First-principles data

r²SCAN+SOC run on GaInTi6Se [F-43m] finished: unit cell volume (36 atoms) = 659.2 Å³
DFT (r2SCAN) run on AlZn3Sr3 [C2/m] finished: unit cell volume (28 atoms) = 791.3 Å³
DFT (r2SCAN) run on NaLuF4 [P1] finished: unit cell volume = 208.1 Å³, number of formula units Z = 3
DFT (r2SCAN) run on Ga2SrGeO6 [C2/c] finished: unit cell volume = 566.0 Å³, number of atoms in the cell = 40
DFT (r2SCAN) run on ordered Sc0.6Ga0.2Al0.2N [Cm] finished: unit cell volume = 208.6 Å³, number of atoms in the cell = 20
DFT (r2SCAN) run on AcLaLi4K2As4 [C2/m] finished: unit cell volume = 609.2 Å³, number of atoms in the cell = 24
r²SCAN+rVV10 run on AlGa2AsTe3 [Cm] finished: unit cell volume (Z = 2) = 400.3 Å³
optPBE-vdW run on ZnPt4Cd3 [I4/mmm] finished: unit cell volume = 273.6 Å³, number of formula units Z = 2, volume per atom = 17.10 Å³
DFT (PBEsol) run on GaRu5Hf4 [P4/mmm] finished: unit cell volume (10 atoms) = 159.2 Å³
r²SCAN+rVV10 run on Na2BaMgP [P4/nmm] finished: unit cell volume = 326.3 Å³, number of formula units Z = 2, volume per atom = 32.63 Å³
PET-OMat-S (machine-learned potential) run on Cd2HgTeSe2 [Cm] finished: unit cell volume = 387.9 Å³, number of atoms in the cell = 12, volume per atom = 32.32 Å³
SevenNet-0 (machine-learned potential) run on GaIn4ScN6 [P3m1] finished: unit cell volume = 181.2 Å³, number of atoms in the cell = 12
bond-order (force field) run on CdZnTe2 [P-4m2] finished: unit cell volume = 122.4 Å³, number of formula units Z = 1, volume per atom = 30.61 Å³
DFT (r2SCAN) run on BiSbTe3 [P2_1/m] finished: unit cell volume = 368.1 Å³, number of atoms in the cell = 10, volume per atom = 36.81 Å³
MEAM (force field) run on Cu3Co2 [Immm] finished: unit cell volume (10 atoms) = 117.1 Å³
hybrid DFT (HSE06) run on In2YLa5N2 [I4/mmm] finished: unit cell volume (Z = 2) = 525.2 Å³, volume per atom = 26.26 Å³
DFT (r2SCAN) run on Au2RuTi2 [I4/mmm] finished: unit cell volume (Z = 2) = 158.7 Å³, volume per atom = 15.87 Å³
DFT (PBEsol) run on CsRbAs2O5 [P1] finished: unit cell volume (Z = 1) = 172.3 Å³
DFT (r2SCAN) run on Au7Sn3 [C2/m] finished: unit cell volume = 408.2 Å³, number of formula units Z = 2, volume per atom = 20.41 Å³
PBE+D3(BJ) run on rocksalt CdSe finished: unit cell volume (8 atoms) = 181.4 Å³
SCAN+rVV10 run on Bi2AsSe2 [C2/m] finished: unit cell volume (20 atoms) = 555.6 Å³
r²SCAN+U run on SrBiO3 [R-3] finished: unit cell volume (hexagonal axes, Z = 6) = 470.1 Å³, volume per atom = 15.67 Å³
DFT (r2SCAN) run on Al5Ir4Pt [P4/m] finished: unit cell volume = 136.3 Å³, number of formula units Z = 1, volume per atom = 13.63 Å³
EAM (force field) run on Ag3Au2Ni4 [C2/m] finished: unit cell volume (18 atoms) = 263.6 Å³, volume per atom = 14.64 Å³